First-principles data

When CaTi2O4 (Cmcm) is calculated with r²SCAN+U shifted to the HSE06 gap, the calculated blueshift of the absorption onset from the bandgap is 0.18 eV, the E_onset (direct absorption, α = 10/μm) is 4.09 eV, the α_direct at λ = 589 nm is 0.00 per μm and the ideal solar conversion efficiency of a 0.5 micron thick PV cell without phonon-assisted absorption is 14.5 %. We ran DFT-r2SCAN on Co2Ni3 (I4/mmm) and found that its mean E_vac for a set of vacancies is 1.73 eV.